Calculated properties

Lu3C2 (P-3m1)
functional: HSE06
elastic constant C33: 79.79 GPa
elastic constant C44: 9.74 GPa
Poisson's ratio (Hill average): 0.277

trigonal Ti₂Nb₂VN₅ (P3m1)
functional: GGA-PBEsol
elastic constant C33: 816.8 GPa
elastic constant C44: 169.5 GPa
Poisson's ratio (Hill average): 0.235
longitudinal speed of sound in a polycrystal: 9.194 km/s
transverse speed of sound in a polycrystal: 5.413 km/s
elastic Debye temperature: 835.8 K